First-principles data

We ran rSCAN on cubic germanium monosulfide (Fm-3m, No. 225) and found that its unit cell volume (8 atoms) is 156.0 Å³. When hexagonal diamond Si (P63/mmc) is calculated with PET-OMAD-S (machine-learned potential), the unit cell volume is 80.12 Å³, the number of atoms in the cell is 4 and the volume per atom is 20.03 Å³. We ran SOGGA on Co6IrMo (P4/mmm, No. 123) and found that its unit cell volume is 88.56 Å³ and its number of formula units Z is 1. We ran DFT (PBEsol) on ordered HfTa3Si0.5Ge1.5 (C2, No. 5) and found that its unit cell volume is 403.3 Å³, its number of atoms in the cell is 24 and its volume per atom is 16.80 Å³. We ran r2SCAN+rVV10 on Pb2SeCl2 (P-3m1, No. 164) and found that its unit cell volume is 146.9 Å³ and its number of atoms in the cell is 5. When Mn2Zr2N (P-3m1, No. 164) is calculated with r2SCAN+rVV10, the unit cell volume is 80.65 Å³, the number of atoms in the cell is 5 and the volume per atom is 16.13 Å³. When SnThK2S4 (P2/m, No. 10) is calculated with PET-MAD-S 1.6 (machine-learned potential), the unit cell volume is 224.3 Å³ and the number of atoms in the cell is 8. We ran MACE-MPA-0+D3(BJ) (machine-learned potential) on Ca2SCl2 (P-3m1, No. 164) and found that its unit cell volume (5 atoms) is 126.1 Å³. We ran r2SCAN+rVV10 on PuLaNa2Se4 (P2/m, No. 10) and found that its unit cell volume is 217.8 Å³, its number of atoms in the cell is 8 and its volume per atom is 27.22 Å³. When Cs2AgFeCl6 (Fm-3m) is calculated with MACE-MPA-0 (machine-learned potential) (remark: not the ground state), the unit cell volume is 1102 Å³ and the number of formula units Z is 4. We ran DFT-LDA on InB3Sb4 (R3m, No. 160) and found that its unit cell volume (hexagonal axes) is 502.2 Å³ and its number of atoms in the cell is 24. When B1 lithium chloride is calculated with r2SCANh, the unit cell volume (8 atoms) is 133.2 Å³. When CdBe3STe3 (R3m) is calculated with r2SCAN+rVV10, the unit cell volume (hexagonal axes, 24 atoms) is 551.0 Å³ and the volume per atom is 22.96 Å³. When SnGePb (P3m1) is calculated with PET-OMat-S (machine-learned potential), the unit cell volume is 412.3 Å³ and the number of formula units Z is 4. We ran r2SCAN meta-GGA on rock salt indium monotelluride and found that its unit cell volume (Z = 4) is 240.8 Å³ and its volume per atom is 30.10 Å³. We ran HSE06 hybrid DFT on Ti3In2Al (P4/mmm) and found that its unit cell volume is 107.4 Å³, its number of atoms in the cell is 6 and its volume per atom is 17.90 Å³. We ran HSE06 hybrid DFT on Na7Pr16CuGeRu7O48 (P-1, No. 2) and found that its unit cell volume (80 atoms) is 1033 Å³. We ran vdW-DF2 on RbLiSO4 (lithium rubidium sulfate) (F-43m, No. 216) and found that its unit cell volume (28 atoms) is 472.1 Å³. When SiC (silicon carbide) (P63/mmc, No. 194) is calculated with r2SCAN+rVV10, the unit cell volume is 59.14 Å³, the number of atoms in the cell is 4 and the volume per atom is 14.78 Å³. When PtCu5 (P2/m) is calculated with r2SCAN meta-GGA, the unit cell volume (Z = 1) is 73.43 Å³. We ran DFT (PBEsol) on Ca2BaI4Br2 (C2, No. 5) and found that its unit cell volume is 736.8 Å³ and its number of atoms in the cell is 18. We ran HSE06 hybrid DFT on Bi2CuS4 (C2/m, No. 12) and found that its unit cell volume is 641.6 Å³, its number of formula units Z is 4 and its volume per atom is 22.91 Å³. We ran r2SCAN meta-GGA on B2Al4AsSb5 (P3m1, No. 156) and found that its unit cell volume is 295.2 Å³ and its number of atoms in the cell is 12. We ran r2SCAN meta-GGA on Sn5Ba (Immm, No. 71) and found that its unit cell volume (Z = 2) is 371.8 Å³.